DFT results

Compound	Symmetry	Case	Method	Remark	Result
cubic Ca3P2	Ia-3	-	r2SCAN meta-GGA	-	shear modulus G 19 GPa; elastic modulus 50 GPa
BiTa2O6F	Imma	-	r2SCAN meta-GGA	-	conduction-band effective mass along c 0.56 mₑ; electron effective mass along b 0.76 mₑ; electron effective mass along [100] 0.80 mₑ
Mg3Au2Ga2	Cmmm	-	r2SCAN meta-GGA	-	σ_abs/V for a small spherical nanoparticle in water at λ = 400–700 nm 12 μm²/μm³; σ_abs/V for a small spherical nanoparticle in water at λ = 700–1350 nm 1.8 μm²/μm³
2H-WS2	P63/mmc	Mg on W's site, in the growth that favours it most	r2SCAN+rVV10 with HSE06 band edges	further charges may be stable	E_form (E_F at midgap) 3.31 eV
K4H2ClBr	P2/m	+3% biaxial strain in the (001) plane, other dimensions held	DFT (PBEsol)	-	lowest zone-center optical phonon frequency (negative if imaginary) 52.27 cm^-1
tetragonal V7Cr	I4/mmm	-	r2SCAN meta-GGA	-	magnetic moment 0.00 μB per atom
orthorhombic BaGa2Sb2	Pnma	P interstitial	the study of a defect (r2SCAN+rVV10, against HSE06's band edges)	-	defect formation energy E_f (E_F at midgap, most favorable chemical potentials) 2.28 eV; formation energy of the interstitial with the Fermi level at midgap, referenced to the pure element 1.56 eV
Ni7Cu4Zn	P63	-	r2SCAN meta-GGA	-	cell volume per atom 11.0 Å^3/atom
MnScInSe3	Cmcm	-	r2SCAN+rVV10	-	mean Bader charge on manganese atoms 1.00 e; mean Bader charge on scandium atoms 1.78 e; mean Bader charge on indium atoms 0.67 e; mean Bader charge on selenium atoms -1.15 e
orthorhombic ScNpS3	Cmcm	-	HSE06 hybrid DFT	-	calculated smallest valence-to-conduction band separation at the same k-point 0.92 eV
rhombohedral TaSe2	R-3m	+3% biaxial strain in the (0001) plane, other dimensions held	rVV10	-	lowest zone-center optical phonon frequency (negative if imaginary) 127.0 cm^-1
rhombohedral Ag4Bi3GeTe8	R-3m	-	r2SCAN+rVV10	-	absolute value of the nuclear quadrupole coupling constant of germanium 2.01 MHz; frequency of the uppermost Ge NQR line 0.334 MHz
Ni5AlSb	P4/mmm	-	r2SCAN meta-GGA	-	Ni 3d partial density of states at the Fermi level per eV per Ni atom 0.36; Al 3p partial density of states at the Fermi level per eV per Al atom 0.15; Sb 5s partial density of states at the Fermi level per eV per Sb atom 0.013; Sb 5p partial density of states at the Fermi level per eV per Sb atom 0.20
orthorhombic Rh4Sn5	Fmmm	-	r2SCAN meta-GGA	-	(ρλ)_max (worst transport axis) 34.7 ×10⁻¹⁶ Ω m²
ε-VO(PO4)	Cc	-	r2SCAN meta-GGA	-	dimensionless Fröhlich coupling strength for electrons 3.15; E_b (electron polaron) 299 meV; electron-polaron mass m_pol 5.1 mₑ; average ħω_LO 91 meV
cubic ScCu4Sn	F-43m	-	r2SCAN meta-GGA	-	electric field gradient V_zz at Sc 0.00 ×10²¹ V/m²; electric field gradient V_zz at Cu -5.66 ×10²¹ V/m²; copper electric field gradient (EFG) asymmetry parameter 0.00; absolute value of the nuclear quadrupole coupling constant of copper 30.1 MHz; frequency of the uppermost Cu NQR line 15.0 MHz; electric field gradient V_zz at Sn 0.00 ×10²¹ V/m²
tetragonal Nb3Si2(1 0 1) surface	P4/mbm	7.7 Å film	HSE06 hybrid DFT	-	calculated VBM–CBM gap 0.00 eV
hexagonal KAs4O6(N3)	P6/mmm	(0001) surface, outermost layer a half-occupied layer of K, subsurface 3 O, from the bulk band edges	HSE06 hybrid DFT	-	surface electron affinity 1.37 eV
monoclinic Li4TiIrO6	C2	-	r2SCAN shifted to the HSE06 gap	-	n(0) 2.32; electronic dielectric constant 5.40; RI at 589 nm 2.07; long-wavelength refractive-index anisotropy 0.325; 589 nm birefringence 0.282; direct-transition absorption onset at α = 1 × 10⁴ cm⁻¹ 1.62 eV
minrecordite CaZn(CO3)2(01-12) surface	-	outermost layer a half-occupied layer of O, subsurface C, O, a half-occupied layer of O and CaZn, from the bulk band edges	r2SCAN meta-GGA	-	VBM depth below vacuum 7.42 eV
tetragonal ZrP2S6	P42/m	missing S atom, site 4j at 0.18 0.84 0	HSE06 hybrid DFT	From another starting structure this defect rearranged the whole cell, so a lower form exists, its energies are upper limits, and its levels may be wrong	charge-state transition level (+/0) referenced to the VBM 0.36 eV; donor ionization energy (+/0) 2.15 eV
monoclinic Pb2CaMoO6	C2/m	-	r2SCAN meta-GGA	-	calculated lowest direct bandgap 1.994 eV
orthorhombic UB2C	Pmma	-	r2SCAN meta-GGA	-	U 6d partial density of states at the Fermi level per eV per U atom 0.17; U 5f partial density of states at the Fermi level per eV per U atom 1.22; B 2p partial density of states at the Fermi level per eV per B atom 0.086; C 2p partial density of states at the Fermi level per eV per C atom 0.095
NaAgMnBr6	P312	-	r2SCAN+U+rVV10	-	mean Bader atomic volume of sodium 9.8 Å3; mean Bader atomic volume of silver 16.5 Å3; mean Bader atomic volume of manganese 11.5 Å3; mean Bader atomic volume of bromine 35.7 Å3
tetragonal Zr2VNi	P4/mmm	-	r2SCAN meta-GGA	-	mean Bader atomic volume of zirconium 16.3 Å3; mean Bader atomic volume of vanadium 18.6 Å3; mean Bader atomic volume of nickel 19.4 Å3
β-Al1.5Ga0.5O3/β-Al1.5In0.25Ga0.25O3 on β-Al1.5In0.25Ga0.25O3(−201)	-	-	a dielectric-dependent hybrid + SOC	this method failed a lab check: barrier for holes	band offset VBM(β-Al1.5Ga0.5O3) − VBM(β-Al1.5In0.25Ga0.25O3) -0.267 eV
tetragonal NiPt4CuGa2	P4/mmm	-	r2SCAN meta-GGA	-	size of the spin moment per nickel atom with spin-orbit interaction included 0.74 Bohr magnetons
cubic NaCr2O4	Fd-3m	-	r2SCAN meta-GGA	-	density 4.16 g/cm^3; energy relative to competing phases 95 meV/atom; cohesive energy (E_coh) 4.96 eV per atom; total density of states (TDOS) at E_F 0.63 per eV per atom
orthorhombic HfPdAu	Cmmm	-	r2SCAN meta-GGA	-	ε_1 at 633 nm 12; ε_2 at 633 nm 8.7
ZnInAsTe	R3m	(01-18) surface, ending in ZnTe over InAs, from the bulk band edges	r2SCAN+rVV10	-	surface electron affinity 4.72 eV
hexagonal InGaO3	P63/mmc	self-trapped hole	r2SCAN meta-GGA	-	trapping energy 0.58 eV; E_t − E_v 1.53 eV; lattice distortion energy 0.95 eV; hopping energy barrier E_hop 0.31 eV
Li5NIBr	Imm2	-	r2SCAN meta-GGA	-	convex hull distance ΔE_hull 8 meV/atom; cohesive energy (E_coh) 2.93 eV per atom; density 2.82 g/cm^3; ΔE_f with SOC -1.017 eV per atom